Simulation summary

With HSE06, we obtain for a zinc-on-silver substitution in trigonal barium calcium silver arsenide BaCaAg2As2 [P-3m1] (25% Zn-doped) a calculated gap between filled and empty levels of 0.000 eV.

With r2SCANh, we obtain for the neutral hydrogen vacancy in hexagonal CaZnPH [P63mc] (32-atom simulation cell) a calculated gap between filled and empty levels of 0.661 eV, a net spin moment of the cell of 1 μB and a largest spin moment on one atom of 0.105 μB.

Calculations on an arsenic-on-silicon substitution (site 4 of 7) in orthorhombic ordered Sn0.125Si0.875 [Pmm2] (1 out of 28) with PBEsol yield a calculated gap between filled and empty levels of 0.000 eV.

Calculations on a neutral Sb vacancy (site 1 of 2) in Ga8As5Sb3 [Pmm2] (32-atom cell) with HSE06 yield a calculated gap between filled and empty levels of 0.000 eV.

With DD-RSH-CAM, we obtain for the neutral tin self-interstitial in monoclinic SnGe2Si9 [Cm] (36-atom simulation cell) a calculated gap between filled and empty levels of 0.099 eV.

Calculations on the neutral iodine self-interstitial in rhombohedral Ra2AsI [R-3m] (28-atom simulation cell) with B3LYP yield a calculated gap between filled and empty levels of 1.281 eV and a net spin moment of the cell of 1 μB.

Calculations on a zinc-on-lead substitution in pyrite-type plumbic oxide (12.5% Zn-doped) with HSE06 (remark: doubtful: the moment doesn't fit the electron count, so bands are partly filled on this k-mesh) yield a calculated gap between filled and empty levels of 0.000 eV, a net spin moment of the cell of 2.25 μB and a largest spin moment on one atom of 0.360 μB.